Simulation summary

| Crystal | Symmetry | System | Functional | Remark | Result |
|---|---|---|---|---|---|
| Cu$_2$HgSiTe$_2$S$_2$ | C2, no. 5 | H in an interstitial position (H$_{i}$), at the chemical potential limit most favorable to the defect | r2SCAN with HSE06 band edges | - | formation energy with the Fermi level at midgap 1.57 eV |
| tetragonal Mo$_5$Si$_3$ | - | temp. 600 K | DFT-r2SCAN | metallic, and in good metals electrons carry most of the heat; by r2SCAN, their part is 17 W/(m K) at 300 K; the lattice part leaves out scattering by electrons, so may be too high | phonon thermal conductivity 7.6 W/(m K); k$_L$ (no isotope scattering) 8.0 W/(m K); κ$_L$ at 100 nm grain size 5.5 W/(m K); lattice thermal diffusivity 2.7 mm²/s; constant-volume heat capacity 2.82 MJ/(m³ K); mode-heat-capacity-weighted average anharmonic linewidth as a percentage of frequency 1.3 |
| Ca6PdAg3 | P21/m | - | DFT-r2SCAN | - | unscreened plasma frequency 2.64 eV; root-mean-square Fermi velocity 3.64 ×10⁵ m/s; product of electrical resistivity ρ and carrier mean free path λ 28.0 ×10⁻¹⁶ Ω m²; min. plasma freq. 2.49 eV; maximum Drude plasma frequency 2.74 eV; product of resistivity and electron mean free path along the most favourable axis 25.8 ×10⁻¹⁶ Ω m² |
| Ba3SrZn2W2O12 | R3m | La on Sr's site, in the growth that favours it most | r2SCAN with HSE06 band edges | further charges may be stable | defect formation energy of the +1 charge state for E$_F$ at the valence band edge -2.96 eV; defect formation energy of the 0 charge state for E$_F$ at the valence band edge 0.84 eV |
| Ca2YCu2 | P4/mbm | - | DFT-r2SCAN | - | V$_{zz}$(Ca) -1.49 ×10²¹ V/m²; EFG asymmetry (Ca) 0.82; size of the Ca NMR quadrupolar coupling C$_Q$ 1.47 MHz; highest Ca NQR frequency 0.292 MHz; V$_{zz}$(Y) 2.74 ×10²¹ V/m²; EFG asymmetry (Y) 0.00 |
| SiSe$_2$ | P2$_1$/c, no. 14 | - | r2SCAN+rVV10 | - | shortest Si–Se bond length 2.27 Å |
| Sr4RhAu | P4/mmm | - | DFT-r2SCAN | - | real relative permittivity (n² − k²) at 633 nm -8.8; imaginary permittivity ε″ at 633 nm 13 |
| Pd$_2$AgCu$_2$In | P$\bar{6}$m2, no. 187 | under 4 GPa pressure | WC | - | average DOS within approximately ±0.2 eV of the Fermi level 0.356 states/eV per atom |